First-principles data

orthorhombic tantalum rhodium germanide TaRhGe (Pnma, orthorhombic), valence-band holes | r²SCAN + spin-orbit coupling (remark: The undoped crystal's own electrons and holes change the coefficient by 10 μV/K or more up to 10²¹ per cm³ at 300 K, up to 10²¹ at 600 K and up to 10²¹ at 900 K, and the second set's often at heavier doping and lower temperature too. Those values hang on the overlap, and on giving electrons and holes the same relaxation time. HSE06 gives these bands no gap) | Seebeck coefficient at 900 K and a carrier concentration of 1e+18 cm⁻³: 4 μV K⁻¹ | Seebeck coefficient at 900 K and a carrier concentration of 1e+19 cm⁻³: 4 μV K⁻¹ | Seebeck coefficient at 900 K and a carrier concentration of 1e+20 cm⁻³: 6 μV K⁻¹ | Seebeck coefficient at 900 K and a carrier concentration of 1e+21 cm⁻³: 24 μV K⁻¹
monoclinic strontium niobium nitride Sr2NbN3 (C2/c, monoclinic), valence-band holes | r²SCAN + spin-orbit coupling | Seebeck coefficient at 900 K and a carrier concentration of 1e+18 cm⁻³: 794 μV K⁻¹ | Seebeck coefficient at 900 K and a carrier concentration of 1e+19 cm⁻³: 596 μV K⁻¹ | Seebeck coefficient at 900 K and a carrier concentration of 1e+20 cm⁻³: 398 μV K⁻¹ | Seebeck coefficient at 900 K and a carrier concentration of 1e+21 cm⁻³: 205 μV K⁻¹
tetragonal zirconium ruthenium palladium antimonide Zr2RuPdSb2 (I-42d, tetragonal), mobile electrons | r²SCAN + spin-orbit coupling (remark: The undoped crystal's own electrons and holes change the coefficient by 10 μV/K or more up to 10¹⁸ per cm³ at 900 K, and the second set's often at heavier doping and lower temperature too. Those values hang on the gap, and on giving electrons and holes the same relaxation time. HSE06 gives these bands a gap of 1.14 eV) | Seebeck coefficient at 900 K and a carrier concentration of 1e+18 cm⁻³: -331 μV K⁻¹ | Seebeck coefficient at 900 K and a carrier concentration of 1e+19 cm⁻³: -471 μV K⁻¹ | Seebeck coefficient at 900 K and a carrier concentration of 1e+20 cm⁻³: -286 μV K⁻¹ | Seebeck coefficient at 900 K and a carrier concentration of 1e+21 cm⁻³: -117 μV K⁻¹
monoclinic Sn2OF5 (C2/m, monoclinic), mobile electrons | HSE06 + spin-orbit coupling | Seebeck coefficient at 900 K and a carrier concentration of 1e+18 cm⁻³: -546 μV K⁻¹ | Seebeck coefficient at 900 K and a carrier concentration of 1e+19 cm⁻³: -350 μV K⁻¹ | Seebeck coefficient at 900 K and a carrier concentration of 1e+20 cm⁻³: -166 μV K⁻¹
tetragonal inverse spinel Zn2GeO4, mobile electrons | r²SCAN + spin-orbit coupling | Seebeck coefficient at 900 K and a carrier concentration of 1e+18 cm⁻³: -467 μV K⁻¹ | Seebeck coefficient at 900 K and a carrier concentration of 1e+19 cm⁻³: -273 μV K⁻¹ | Seebeck coefficient at 900 K and a carrier concentration of 1e+20 cm⁻³: -108 μV K⁻¹
monoclinic CaN2H4 (P2_1/c, monoclinic), valence-band holes | HSE06 + spin-orbit coupling | Seebeck coefficient at 900 K and a carrier concentration of 1e+18 cm⁻³: 818 μV K⁻¹ | Seebeck coefficient at 900 K and a carrier concentration of 1e+19 cm⁻³: 620 μV K⁻¹ | Seebeck coefficient at 900 K and a carrier concentration of 1e+20 cm⁻³: 422 μV K⁻¹ | Seebeck coefficient at 900 K and a carrier concentration of 1e+21 cm⁻³: 225 μV K⁻¹
paraelectric NbLiO3, mobile electrons | r²SCAN + spin-orbit coupling | Seebeck coefficient at 900 K and a carrier concentration of 1e+18 cm⁻³: -766 μV K⁻¹ | Seebeck coefficient at 900 K and a carrier concentration of 1e+19 cm⁻³: -567 μV K⁻¹ | Seebeck coefficient at 900 K and a carrier concentration of 1e+20 cm⁻³: -370 μV K⁻¹ | Seebeck coefficient at 900 K and a carrier concentration of 1e+21 cm⁻³: -177 μV K⁻¹
ZrCuSiAs-type ZnLaAsO, mobile electrons | HSE06 + spin-orbit coupling | Seebeck coefficient at 900 K and a carrier concentration of 1e+18 cm⁻³: -500 μV K⁻¹ | Seebeck coefficient at 900 K and a carrier concentration of 1e+19 cm⁻³: -306 μV K⁻¹ | Seebeck coefficient at 900 K and a carrier concentration of 1e+20 cm⁻³: -141 μV K⁻¹
rhombohedral BiScB2O6 (R-3, rhombohedral), mobile electrons | HSE06 + spin-orbit coupling | Seebeck coefficient at 900 K and a carrier concentration of 1e+18 cm⁻³: -788 μV K⁻¹ | Seebeck coefficient at 900 K and a carrier concentration of 1e+19 cm⁻³: -590 μV K⁻¹ | Seebeck coefficient at 900 K and a carrier concentration of 1e+20 cm⁻³: -392 μV K⁻¹ | Seebeck coefficient at 900 K and a carrier concentration of 1e+21 cm⁻³: -196 μV K⁻¹
NaInCr2O8·2H2O (C2/m), electrons | HSE06 + spin-orbit coupling | Seebeck coefficient at 900 K and a carrier concentration of 1e+18 cm⁻³: -824 μV K⁻¹ | Seebeck coefficient at 900 K and a carrier concentration of 1e+19 cm⁻³: -626 μV K⁻¹ | Seebeck coefficient at 900 K and a carrier concentration of 1e+20 cm⁻³: -427 μV K⁻¹ | Seebeck coefficient at 900 K and a carrier concentration of 1e+21 cm⁻³: -227 μV K⁻¹
tetragonal Zr2La2O5Se2 (I4/mmm, tetragonal), valence-band holes | r²SCAN + spin-orbit coupling | Seebeck coefficient at 900 K and a carrier concentration of 1e+18 cm⁻³: 605 μV K⁻¹ | Seebeck coefficient at 900 K and a carrier concentration of 1e+19 cm⁻³: 407 μV K⁻¹ | Seebeck coefficient at 900 K and a carrier concentration of 1e+20 cm⁻³: 219 μV K⁻¹ | Seebeck coefficient at 900 K and a carrier concentration of 1e+21 cm⁻³: 99 μV K⁻¹
orthorhombic Ba4P2O (Cmce, orthorhombic), mobile electrons | HSE06 + spin-orbit coupling | Seebeck coefficient at 900 K and a carrier concentration of 1e+18 cm⁻³: -560 μV K⁻¹ | Seebeck coefficient at 900 K and a carrier concentration of 1e+19 cm⁻³: -363 μV K⁻¹ | Seebeck coefficient at 900 K and a carrier concentration of 1e+20 cm⁻³: -178 μV K⁻¹ | Seebeck coefficient at 900 K and a carrier concentration of 1e+21 cm⁻³: -73 μV K⁻¹
rhombohedral magnesium zirconium oxide MgZrO3 (R3c, rhombohedral), valence-band holes | r²SCAN + spin-orbit coupling (remark: The holes are so heavy that they may hop rather than move in bands, which the calculation assumes) | Seebeck coefficient at 900 K and a carrier concentration of 1e+18 cm⁻³: 924 μV K⁻¹ | Seebeck coefficient at 900 K and a carrier concentration of 1e+19 cm⁻³: 725 μV K⁻¹ | Seebeck coefficient at 900 K and a carrier concentration of 1e+20 cm⁻³: 527 μV K⁻¹ | Seebeck coefficient at 900 K and a carrier concentration of 1e+21 cm⁻³: 328 μV K⁻¹
monoclinic strontium gallium oxide SrGa2O4 (P2_1/c, monoclinic), mobile electrons | r²SCAN + spin-orbit coupling | Seebeck coefficient at 900 K and a carrier concentration of 1e+18 cm⁻³: -512 μV K⁻¹ | Seebeck coefficient at 900 K and a carrier concentration of 1e+19 cm⁻³: -316 μV K⁻¹ | Seebeck coefficient at 900 K and a carrier concentration of 1e+20 cm⁻³: -140 μV K⁻¹
La6ZnGe2S14 (P3), holes | HSE06 + spin-orbit coupling | Seebeck coefficient at 900 K and a carrier concentration of 1e+18 cm⁻³: 722 μV K⁻¹ | Seebeck coefficient at 900 K and a carrier concentration of 1e+19 cm⁻³: 524 μV K⁻¹ | Seebeck coefficient at 900 K and a carrier concentration of 1e+20 cm⁻³: 330 μV K⁻¹ | Seebeck coefficient at 900 K and a carrier concentration of 1e+21 cm⁻³: 161 μV K⁻¹
AgAlGeO4 (I-4), electrons | HSE06 + spin-orbit coupling | Seebeck coefficient at 900 K and a carrier concentration of 1e+18 cm⁻³: -523 μV K⁻¹ | Seebeck coefficient at 900 K and a carrier concentration of 1e+19 cm⁻³: -326 μV K⁻¹ | Seebeck coefficient at 900 K and a carrier concentration of 1e+20 cm⁻³: -147 μV K⁻¹
orthorhombic magnesium zirconium oxide MgZr2O5 (Cmcm, orthorhombic), mobile electrons | r²SCAN + spin-orbit coupling | Seebeck coefficient at 900 K and a carrier concentration of 1e+18 cm⁻³: -732 μV K⁻¹ | Seebeck coefficient at 900 K and a carrier concentration of 1e+19 cm⁻³: -534 μV K⁻¹ | Seebeck coefficient at 900 K and a carrier concentration of 1e+20 cm⁻³: -337 μV K⁻¹ | Seebeck coefficient at 900 K and a carrier concentration of 1e+21 cm⁻³: -152 μV K⁻¹
hexagonal lead selenide PbSe (P6_3mc, hexagonal), valence-band holes | r²SCAN + spin-orbit coupling (remark: The undoped crystal's own electrons and holes change the coefficient by 10 μV/K or more up to 10¹⁸ per cm³ at 300 K, up to 10¹⁹ at 600 K and up to 10²⁰ at 900 K, and the second set's often at heavier doping and lower temperature too. Those values, of which some even have their sign reversed, hang on the gap, and on giving electrons and holes the same relaxation time. r2SCAN usually makes a gap too narrow. HSE06 gives these bands a gap of 0.11 eV) | Seebeck coefficient at 900 K and a carrier concentration of 1e+18 cm⁻³: -36 μV K⁻¹ | Seebeck coefficient at 900 K and a carrier concentration of 1e+19 cm⁻³: -7 μV K⁻¹ | Seebeck coefficient at 900 K and a carrier concentration of 1e+20 cm⁻³: 132 μV K⁻¹
monoclinic RbH5P2O8 (C2/c, monoclinic), valence-band holes | HSE06 + spin-orbit coupling (remark: The holes are so heavy that they may hop rather than move in bands, which the calculation assumes) | Seebeck coefficient at 900 K and a carrier concentration of 1e+18 cm⁻³: 881 μV K⁻¹ | Seebeck coefficient at 900 K and a carrier concentration of 1e+19 cm⁻³: 683 μV K⁻¹ | Seebeck coefficient at 900 K and a carrier concentration of 1e+20 cm⁻³: 484 μV K⁻¹ | Seebeck coefficient at 900 K and a carrier concentration of 1e+21 cm⁻³: 285 μV K⁻¹
orthorhombic ordered ZrSe0.5S1.5 (Pmn2_1, orthorhombic), mobile electrons | HSE06 + spin-orbit coupling | Seebeck coefficient at 900 K and a carrier concentration of 1e+18 cm⁻³: -768 μV K⁻¹ | Seebeck coefficient at 900 K and a carrier concentration of 1e+19 cm⁻³: -572 μV K⁻¹ | Seebeck coefficient at 900 K and a carrier concentration of 1e+20 cm⁻³: -374 μV K⁻¹ | Seebeck coefficient at 900 K and a carrier concentration of 1e+21 cm⁻³: -184 μV K⁻¹
Li2CdSiS4 (Pmn21), electrons | r²SCAN + spin-orbit coupling | Seebeck coefficient at 900 K and a carrier concentration of 1e+18 cm⁻³: -512 μV K⁻¹ | Seebeck coefficient at 900 K and a carrier concentration of 1e+19 cm⁻³: -318 μV K⁻¹ | Seebeck coefficient at 900 K and a carrier concentration of 1e+20 cm⁻³: -154 μV K⁻¹
SrSbF5 (Pbcm), electrons | r²SCAN + spin-orbit coupling | Seebeck coefficient at 900 K and a carrier concentration of 1e+18 cm⁻³: -680 μV K⁻¹ | Seebeck coefficient at 900 K and a carrier concentration of 1e+19 cm⁻³: -482 μV K⁻¹ | Seebeck coefficient at 900 K and a carrier concentration of 1e+20 cm⁻³: -289 μV K⁻¹ | Seebeck coefficient at 900 K and a carrier concentration of 1e+21 cm⁻³: -116 μV K⁻¹
rhombohedral thallium dysprosium telluride TlDyTe2 (R-3m, rhombohedral), mobile electrons | r²SCAN + spin-orbit coupling (remark: The undoped crystal's own electrons and holes change the coefficient by 10 μV/K or more up to 10¹⁸ per cm³ at 600 K and up to 10¹⁹ at 900 K, and the second set's often at heavier doping and lower temperature too. Those values hang on the gap, and on giving electrons and holes the same relaxation time. r2SCAN usually makes a gap too narrow. In the DFT code and without spin-orbit coupling, HSE06 gives these bands a gap of 0.95 eV) | Seebeck coefficient at 900 K and a carrier concentration of 1e+18 cm⁻³: -42 μV K⁻¹ | Seebeck coefficient at 900 K and a carrier concentration of 1e+19 cm⁻³: -477 μV K⁻¹ | Seebeck coefficient at 900 K and a carrier concentration of 1e+20 cm⁻³: -328 μV K⁻¹ | Seebeck coefficient at 900 K and a carrier concentration of 1e+21 cm⁻³: -135 μV K⁻¹
monoclinic CdCu2GeTeSe3 (Cm, monoclinic), mobile electrons | HSE06 + spin-orbit coupling | Seebeck coefficient at 900 K and a carrier concentration of 1e+18 cm⁻³: -391 μV K⁻¹ | Seebeck coefficient at 900 K and a carrier concentration of 1e+19 cm⁻³: -240 μV K⁻¹ | Seebeck coefficient at 900 K and a carrier concentration of 1e+20 cm⁻³: -127 μV K⁻¹